Calculations on ordered Mg0.8Hg0.2S [#36] (temperature: 300) with hybrid DFT (HSE06) yield a κL along c at room temperature (HSE06, phonon BTE) of 6.19 W/(m·K). With hybrid DFT (HSE06), we obtain for HfSnO4 [Cmmm] (temperature: 300, grain: 20) a κL along c at room temperature (HSE06, phonon BTE) of 48.32 W/(m·K).